Formula & Symmetry & Functional & Computed energy gap [eV] \\
\hline
Mo2RbF7 & I4/mmm & r²SCAN+U & 3.58 \\